Q: What does r2SCAN give for CaPd₂Bi [#59]?
A: The permittivity at 633 nm (ε1) is -0.62 and the permittivity at 633 nm (ε2) is 18.

Q: What does r2SCAN give for Ca₂Zn₃Al₄Sn [#115]?
A: The permittivity at 633 nm (ε1) is 8.8 and the permittivity at 633 nm (ε2) is 34.

Task: estimate the r2SCAN+rVV10 result for La₂InSe [#63].
Answer: permittivity at 633 nm (ε1) -0.05 and permittivity at 633 nm (ε2) 11

Q: What does r2SCAN give for HfVRh₄Zn₂ [#123]?
A: The permittivity at 633 nm (ε1) is 7.2 and the permittivity at 633 nm (ε2) is 20.